| formula | space group | system | method | energy of cleavage [J/m^2] |
|---|---|---|---|---|
| Janus SnSSe | P3m1 | freestanding sheet, number of layers: 5 | PET-OMat-S+D3(BJ) (machine-learned potential) | 0.4 |
| monoclinic InGaSe$_2$ | Cm | freestanding sheet, layer number N = 1 | PBE+D3(BJ) | 0.3 |
| monoclinic Mo$_4$S$_5$SeTe$_2$ | Cm | freestanding sheet, number of layers: 2 | r2SCAN+D3(BJ) | 0.5 |
| 2H-WS$_2$ | - | freestanding sheet, layer number N = 1 | rev-vdW-DF2 | 0.4 |
| Ga2TeSe | P3m1 | sheet, 1 layer | MACE-MPA-0+D3(BJ) (machine-learned potential) | 0.4 |
| monoclinic AuAsP$_2$Se$_7$ | C2 | freestanding sheet, layer number N = 1 | PET-OMat-S+D3(BJ) (machine-learned potential) | 0.4 |
| rhombohedral BiSbSe$_3$ | R3m | freestanding sheet, number of layers: 3 | PET-OMat-S+D3(BJ) (machine-learned potential) | 0.4 |
| 1T-HfSe2 | P-3m1 | sheet, 4 layers | rVV10 | 0.4 |
| PbZrBr6 | P312 | sheet, 1 layer | LDA | 0.1 |
| ZrSnS4 | P2/m | sheet, 1 layer | r2SCAN+D3(BJ) | 0.3 |
| HfPt2S6 | P-31m | sheet, 1 layer | PBE+D3(BJ) | 0.4 |
| InGa2Se3 | Cm | sheet, 1 layer | r2SCAN+D3(BJ) | 0.3 |